Computed values

| compound | symmetry | system | method | result |
|---|---|---|---|---|
| L12 Cu3Al | Pm-3m | - | G₀W₀@r2SCAN | G0W0 electron lifetime at 2 eV 17.2 fs; hot-electron inelastic mean free path at 2 eV calculated with G0W0 15.1 nm; hot-electron inelastic mean free path at 5 eV calculated with G0W0 3.9 nm; τ_h at 2 eV (G₀W₀) 22.4 fs; inelastic scattering length of holes at 2 eV in the G0W0 approximation 6.9 nm |
| Y2AsSe | P4/mmm, #123 | - | G₀W₀@r2SCAN | G0W0 electron lifetime at 2 eV 5.8 fs; hot-electron inelastic mean free path at 2 eV calculated with G0W0 3.7 nm; hot-electron inelastic mean free path at 5 eV calculated with G0W0 1.1 nm; τ_h at 2 eV (G₀W₀) 18.0 fs; inelastic scattering length of holes at 2 eV in the G0W0 approximation 8.7 nm |
| A15 Zr3Au | Pm-3n | - | G₀W₀@r2SCAN | G0W0 electron lifetime at 2 eV 3.9 fs; hot-electron inelastic mean free path at 2 eV calculated with G0W0 1.4 nm; hot-electron inelastic mean free path at 5 eV calculated with G0W0 0.42 nm; τ_h at 2 eV (G₀W₀) 2.2 fs; inelastic scattering length of holes at 2 eV in the G0W0 approximation 0.7 nm |
| Ir2Ga3 | P-4c2, #116 | start: r²SCAN | G₀W₀@r2SCAN | G0W0 electron lifetime at 2 eV 11.8 fs; hot-electron inelastic mean free path at 2 eV calculated with G0W0 5.0 nm; τ_h at 2 eV (G₀W₀) 4.7 fs; inelastic scattering length of holes at 2 eV in the G0W0 approximation 0.6 nm; hot-electron inelastic mean free path at 5 eV calculated with G0W0 1.9 nm |